| formula | symmetry | functional | remark | result |
|---|---|---|---|---|
| copper mercury indium telluride (CuHgInTe3) | Cm | r2SCAN with spin–orbit coupling | The undoped crystal's own electrons and holes change the coefficient by 10 μV/K or more up to 10¹⁹ per cm³ at 300 K, up to 10¹⁹ at 600 K and up to 10²⁰ at 900 K, and the second set's often at heavier doping and lower temperature too. Those values, of which some even have their sign reversed, hang on the gap, and on giving electrons and holes the same relaxation time. r2SCAN usually makes a gap too narrow. HSE06 gives these bands a gap of 0.34 eV | undoped conductivity over relaxation time (best conducting, 300 K) 0.42 ×10¹⁸ per Ω m s; undoped conductivity over relaxation time (best conducting, 600 K) 1.2 ×10¹⁸ per Ω m s; undoped conductivity over relaxation time (best conducting, 900 K) 2.4 ×10¹⁸ per Ω m s; undoped conductivity over relaxation time (second, 300 K) 0.42 ×10¹⁸ per Ω m s; undoped conductivity over relaxation time (second, 600 K) 1.2 ×10¹⁸ per Ω m s; undoped conductivity over relaxation time (second, 900 K) 2.3 ×10¹⁸ per Ω m s |
| silver palladium oxide (Ag2PdO2) | Immm | HSE06 with spin–orbit coupling | - | undoped conductivity over relaxation time (a, 600 K) 0.00023 ×10¹⁸ per Ω m s; undoped conductivity over relaxation time (a, 900 K) 0.013 ×10¹⁸ per Ω m s; undoped conductivity over relaxation time (b, 600 K) 0.00021 ×10¹⁸ per Ω m s; undoped conductivity over relaxation time (b, 900 K) 0.014 ×10¹⁸ per Ω m s; undoped conductivity over relaxation time (c, 600 K) 8.7e-05 ×10¹⁸ per Ω m s; undoped conductivity over relaxation time (c, 900 K) 0.0062 ×10¹⁸ per Ω m s |
| KLaPdO3 | C2/m | r2SCAN with spin–orbit coupling | The undoped crystal's own electrons and holes change the coefficient by 10 μV/K or more up to 10¹⁹ per cm³ at 600 K and up to 10²⁰ at 900 K, and the second set's often at heavier doping and lower temperature too. Those values, of which some even have their sign reversed, hang on the gap, and on giving electrons and holes the same relaxation time. r2SCAN usually makes a gap too narrow. HSE06 gives these bands a gap of 2.19 eV | undoped conductivity over relaxation time (best conducting, 600 K) 0.091 ×10¹⁸ per Ω m s; undoped conductivity over relaxation time (best conducting, 900 K) 1.4 ×10¹⁸ per Ω m s; undoped conductivity over relaxation time (second, 600 K) 0.0041 ×10¹⁸ per Ω m s; undoped conductivity over relaxation time (second, 900 K) 0.049 ×10¹⁸ per Ω m s; undoped conductivity over relaxation time (third, 600 K) 0.00069 ×10¹⁸ per Ω m s; undoped conductivity over relaxation time (third, 900 K) 0.0079 ×10¹⁸ per Ω m s |
| mercury cadmium selenide (HgCd2Se3) | Cc | r2SCAN with spin–orbit coupling | The undoped crystal's own electrons and holes change the coefficient by 10 μV/K or more up to 10¹⁸ per cm³ at 600 K and up to 10¹⁹ at 900 K, and the second set's often at heavier doping and lower temperature too. Those values, of which some even have their sign reversed, hang on the gap, and on giving electrons and holes the same relaxation time. r2SCAN usually makes a gap too narrow. HSE06 gives these bands a gap of 0.81 eV | undoped conductivity over relaxation time (third, 300 K) 0.0010 ×10¹⁸ per Ω m s; undoped conductivity over relaxation time (third, 600 K) 0.097 ×10¹⁸ per Ω m s; undoped conductivity over relaxation time (third, 900 K) 0.53 ×10¹⁸ per Ω m s |
| niobium nickel telluride (NbNiTe5) | Cmcm | HSE06 with spin–orbit coupling | - | undoped conductivity over relaxation time (300 K) 160 ×10¹⁸ per Ω m s; undoped conductivity over relaxation time (600 K) 160 ×10¹⁸ per Ω m s; undoped conductivity over relaxation time (900 K) 160 ×10¹⁸ per Ω m s |
| ordered Ga0.5Al0.5P | P-4m2 | r2SCAN with spin–orbit coupling | - | undoped conductivity over relaxation time (900 K) 0.00013 ×10¹⁸ per Ω m s |
| Tm-Mg-Sn compound TmMgSn | I4/mmm | HSE06 | - | undoped conductivity over relaxation time (300 K) 230 ×10¹⁸ per Ω m s; undoped conductivity over relaxation time (600 K) 230 ×10¹⁸ per Ω m s; undoped conductivity over relaxation time (900 K) 230 ×10¹⁸ per Ω m s |
| Ga2SeS2 | Imm2 | HSE06 with spin–orbit coupling | - | undoped conductivity over relaxation time (a, 900 K) 0.00035 ×10¹⁸ per Ω m s; undoped conductivity over relaxation time (b, 900 K) 0.00011 ×10¹⁸ per Ω m s; undoped conductivity over relaxation time (c, 900 K) 0.00017 ×10¹⁸ per Ω m s |
| ordered CuGaTe1.5Se0.5 | C2 | r2SCAN with spin–orbit coupling | The undoped crystal's own electrons and holes change the coefficient by 10 μV/K or more up to 10¹⁹ per cm³ at 900 K, and the second set's often at heavier doping and lower temperature too. Those values hang on the gap, and on giving electrons and holes the same relaxation time. r2SCAN usually makes a gap too narrow. HSE06 gives these bands a gap of 1.19 eV | undoped conductivity over relaxation time (best conducting, 300 K) 1.2e-05 ×10¹⁸ per Ω m s; undoped conductivity over relaxation time (best conducting, 600 K) 0.010 ×10¹⁸ per Ω m s; undoped conductivity over relaxation time (best conducting, 900 K) 0.14 ×10¹⁸ per Ω m s; undoped conductivity over relaxation time (second, 300 K) 1.1e-05 ×10¹⁸ per Ω m s; undoped conductivity over relaxation time (second, 600 K) 0.0094 ×10¹⁸ per Ω m s; undoped conductivity over relaxation time (second, 900 K) 0.13 ×10¹⁸ per Ω m s |
| hexagonal ZrO | P-62m | r2SCAN with spin–orbit coupling | The undoped crystal's own electrons and holes change the coefficient by 10 μV/K or more up to 10²⁰ per cm³ at 300 K, up to 10²¹ at 600 K and up to 10²¹ at 900 K, and the second set's often at heavier doping and lower temperature too. Those values hang on the overlap, and on giving electrons and holes the same relaxation time. r2SCAN can close a real gap. HSE06 gives these bands no gap | undoped conductivity over relaxation time (300 K) 13 ×10¹⁸ per Ω m s; undoped conductivity over relaxation time (600 K) 15 ×10¹⁸ per Ω m s; undoped conductivity over relaxation time (900 K) 17 ×10¹⁸ per Ω m s |
| hexagonal Ge2Sb2Te5 | P-3m1 | r2SCAN with spin–orbit coupling | The undoped crystal's own electrons and holes change the coefficient by 10 μV/K or more up to 10¹⁸ per cm³ at 300 K, up to 10¹⁹ at 600 K and up to 10²⁰ at 900 K, and the second set's often at heavier doping and lower temperature too. Those values hang on the gap, and on giving electrons and holes the same relaxation time. r2SCAN usually makes a gap too narrow. HSE06 gives these bands a gap of 0.25 eV | undoped conductivity over relaxation time (600 K) 1.2 ×10¹⁸ per Ω m s |
| CdO | Pm-3m | HSE06 with spin–orbit coupling | - | undoped conductivity over relaxation time (300 K) 8.5 ×10¹⁸ per Ω m s; undoped conductivity over relaxation time (600 K) 12 ×10¹⁸ per Ω m s; undoped conductivity over relaxation time (900 K) 15 ×10¹⁸ per Ω m s |